Simulation summary

With r2SCAN+rVV10, we obtain for the (013) surface of Ni4Pd (space group Immm) a work function φ of 4.7 eV.
With r2SCAN meta-GGA, we obtain for the (01-14) face of Y₃Zr₂N₄ (space group No. 164) a work function φ of 2.3 eV.
With r2SCAN meta-GGA, we obtain for the (101) surface of ScPtGe (space group Pnma) a work function φ of 3.7 eV.
Calculations on the (001) face of BaPdSn₃ (space group No. 107) (outermost layer Ba, subsurface Sn) with r2SCAN meta-GGA yield a work function φ of 2.1 eV.
Calculations on the (321) face of Y₁₂Ni₆Pb (space group No. 204) with r2SCAN meta-GGA yield a work function φ of 3.2 eV.
With r2SCAN meta-GGA, we obtain for the (130) face of beta-WB a work function φ of 4.8 eV.
With r2SCAN meta-GGA, we obtain for the (0001) surface of Zr5Ge3N (space group P63/mcm) (ending in half a plane of Zr2N over Zr3Ge3) a work function φ of 3.2 eV.
With r2SCAN meta-GGA, we obtain for the (010) face of Ba₂AlGe₂ (space group No. 72) a work function φ of 2.5 eV.
Calculations on the (112) face of Mg₃NbRh₄ (space group No. 47) with r2SCAN meta-GGA yield a work function φ of 4.4 eV.
With r2SCAN+rVV10, we obtain for the (001) face of BiSn₃Se₆ (space group No. 11) (outermost layer SnSe, subsurface SnSe₂) a work function φ of 4.8 eV.
Calculations on the (21-30) surface of ThGe (space group P63/mmc) with r2SCAN meta-GGA yield a work function φ of 3.7 eV.
With r2SCAN meta-GGA, we obtain for the (001) face of La₃Ni₃Zn (space group No. 63) (outermost layer a half-occupied layer of LaNi, subsurface La) a work function φ of 2.9 eV.